- Co3Al (space group Cmcm): DFT (r2SCAN) mean Co Bader volume 13.3 Å3, mean Al Bader volume 5.5 Å3
- o-HfO2 (space group Pca2_1), (H_i + Va_Hf) complex: hybrid DFT (HSE06) metastable (−1/−2) defect level above the top of the valence band 1.98 eV, metastable (−1/−2) defect level below the bottom of the conduction band 4.11 eV, metastable (−2/−3) defect level above the top of the valence band 1.42 eV, metastable (−2/−3) defect level below the bottom of the conduction band 4.66 eV
- BaAu2Bi2 (space group P2_1/m): r²SCAN+rVV10 occupation n_5p per Ba atom 6.0, occupied Ba 5p band centre relative to EF -14.11 eV, occupation n_5d per Au atom 9.7, occupied Au 5d band centre relative to EF -4.72 eV, occupation n_6s per Bi atom 1.9, occupied Bi 6s band centre relative to EF -11.13 eV
- CaV0.25Fe0.75O3 (space group Pnma), random alloy: r²SCAN+U site-averaged size of the atomic-sphere spin moment on iron 3.61 μ_B, site-averaged size of the atomic-sphere spin moment on vanadium 0.08 μ_B, site-averaged size of the atomic-sphere spin moment on oxygen 0.08 μ_B
- Mg2Cd5STe6 (space group R3m): DFT-PBEsol (remark: without LO-TO splitting) highest optical phonon frequency at Γ 355 cm-1
- NiAg2Zn5 (space group I4/mmm): DFT (r2SCAN) imaginary part of the interband dielectric function at 0.5 eV 65, imaginary part of the interband dielectric function at 0.75 eV 29, imaginary part of the interband dielectric function at 1 eV 20, imaginary part of the interband dielectric function at 1.25 eV 16, imaginary part of the interband dielectric function at 1.5 eV 12, imaginary part of the interband dielectric function at 2 eV 15
- BaIn2S2Se2 (space group Cccm): DFT-PBEsol (remark: without LO-TO splitting) highest optical phonon frequency at Γ 328 cm-1
- Y2MgTe4 (space group C2/m), temperature: 300 K: r²SCAN+rVV10 lattice thermal conductivity along the a axis within a single 100 nm grain 1.2 W m⁻¹ K⁻¹, b-axis lattice thermal conductivity of a single 100 nm grain 2.2 W m⁻¹ K⁻¹, lattice thermal conductivity κL of an individual 100 nm crystallite along the c axis 1.5 W m⁻¹ K⁻¹